ordered Hg$_{0.8}$Cd$_{0.2}$S (space group I-4m2) / DFT (r2SCAN) / volume 25.9 Å³ per atom
KNaZnP2O7 (space group P21/c) / DFT (r2SCAN) / rms displacement along one axis at 298 K (K) 0.162 Å / rms displacement along one axis at 298 K (Na) 0.118 Å / rms displacement along one axis at 298 K (Zn) 0.102 Å / rms displacement along one axis at 298 K (P) 0.098 Å / rms displacement along one axis at 298 K (O) 0.126 Å
chalcopyrite In$_{0.5}$Al$_{0.5}$As (space group I-42d) / r2SCAN+rVV10 / calculated band gap 1.34 eV
alpha-GaPO4 (space group P3121), Zn on Ga's site / r2SCAN with HSE06 band edges (remark: further charges may be stable) / emission width at 300 K (electron capture at charge 0) 0.85 eV
KV(SO$_4$)$_2$ (space group C2/m) / r2SCAN+U / mean Bader charge (K) 0.91 e / mean Bader charge (V) 2.08 e / mean Bader charge (S) 4.10 e / mean Bader charge (O) -1.40 e
GeO$_2$(101) (rutile type) covered by Ir(001) / r2SCAN+rVV10 with HSE06 band edges / electron barrier 1.11 eV
ZnGa$_2$TeS$_3$ (space group P1) / DFT (r2SCAN) (remark: signs depend on the cell's orientation) / piezoelectric strain coefficient (d11) 1.2 pC/N / piezoelectric strain coefficient (d12) 0.2 pC/N / piezoelectric strain coefficient (d13) -0.5 pC/N / piezoelectric strain coefficient (d14) -1.3 pC/N / piezoelectric strain coefficient (d15) -1.6 pC/N / piezoelectric strain coefficient (d16) 0.7 pC/N
Cd15ReO8Te8 (space group C2) / hybrid DFT (HSE06) / calculated band gap 0.00 eV
LaAgOS (space group P4/nmm), (001) surface, ending in half a plane of Ag over S / DFT (r2SCAN) / filled surface states above valence top 0.25 eV / tensile surface stress averaged over directions -0.8 N/m
C2/c MgGeO3(110) on I4/m Ga2Te5(121) / r2SCAN+rVV10 / work of separation 0.60 J/m² / shortest distance across 1.96 Å / interface dipole -0.50 eV
Ru2Co (space group P63/mmc), on the lattice of Fe2Co / DFT (r2SCAN) (remark: doubtful) / lowest optical phonon at the zone centre (negative if imaginary) 129.3 cm⁻¹
BaPt$_2$In (space group R-3m) / DFT (r2SCAN) / resistivity times mean free path along worst axis 68.7 ×10⁻¹⁶ Ω m²
AgCoO$_2$(0001) on hexagonal BN(0001) / r2SCAN+rVV10 / work of separation 0.536 J/m² / shortest distance across 2.56 Å / interface dipole 1.42 eV
Sr$_2$ScInSe$_5$ (space group Cmc2$_1$) / r2SCAN+rVV10 / hole mass (along c) 1.1 m_e / hole mass (along b) 1.3 m_e / hole mass (along a) 1.4 m_e
amorphous silicon aluminum oxynitride (Si$_{0.8}$Al$_{0.2}$O$_{0.797}$N$_{0.735}$) / r2SCAN+rVV10 (remark: a learned potential made the glass) / electronic dielectric constant 3.18 / static dielectric constant 6.87
Pd$_3$Te$_2$ (space group Cmcm) / DFT (r2SCAN) / highest mode slope 3.8 cm-1/GPa / highest mode Gruneisen parameter 2.39 / least Gruneisen parameter of modes from 50 cm-1 0.1 / bulk modulus 113 GPa